First-principles data

CaNi3(P2O7)2 (P21/c) | r2SCAN+U | magnetic moment per atom 0.00 μ_B/atom
Y2Fe3Al (P63/mmc) | PBEsol+SOC | magnetic moment per atom 0.77 μ_B/atom
LiVRhIn (F4̄3m) | r²SCAN | magnetic moment per atom 0.00 μ_B/atom
Ca₂NiTeO₆ (P2₁/c) | r²SCAN | magnetic moment per atom 0.00 μ_B/atom
Hf₄CrN₄ (I4/m), in the Hf₄TiN₄ lattice | r²SCAN | magnetic moment per atom 0.17 μ_B/atom
Fe₂GeO₅ (Pbam) | HSE06 | magnetic moment per atom 0.00 μ_B/atom
tetragonal CoSe (P4/nmm) | r2SCAN+rVV10 | magnetic moment per atom 0.00 μ_B/atom
LiAgAl₂Se₄ (I4̄) | HSE06+D3 | magnetic moment per atom 0.00 μ_B/atom